{"compound": "YIr4B4", "space_group": "P42/n, #86", "method": "DFT-r2SCAN", "unit-cell volume (Z = 2) [Å³]": 229.0, "volume per atom [Å³]": 12.72}
{"compound": "perovskite RbMnF3", "space_group": "Pm-3m", "method": "RPBE", "cell volume [Å³]": 84.65, "number of atoms in the cell": 5}
{"compound": "Rh2ZrAl", "space_group": "P4/mmm", "method": "DFT-r2SCAN", "volume of the unit cell (Z = 1) [Å³]": 61.48, "volume per atom [Å³]": 15.37}
{"compound": "ZrTaSi", "space_group": "P4/nmm, #129", "method": "PET-OMAD-S (machine-learned potential)", "volume of the unit cell [Å³]": 106.9, "number of atoms in the cell": 6}
{"compound": "CoNi3Al4", "space_group": "Im-3m, #229", "method": "MEAM (force field)", "conventional cell volume (16 atoms) [Å³]": 190.2, "volume per atom [Å³]": 11.89}
{"compound": "Mo2STe3", "space_group": "Pmn21", "method": "rev-vdW-DF2", "unit-cell volume [Å³]": 282.8, "number of atoms in the cell": 12, "volume per atom [Å³]": 23.57}
{"compound": "Ba2CdTe2Cl2", "space_group": "P-4m2", "method": "r2SCAN+rVV10", "cell volume (7 atoms) [Å³]": 229.7}
{"compound": "Sn3Ge2", "space_group": "P4/mbm, #127", "method": "TPSS", "unit cell volume [Å³]": 240.5, "number of formula units Z": 2}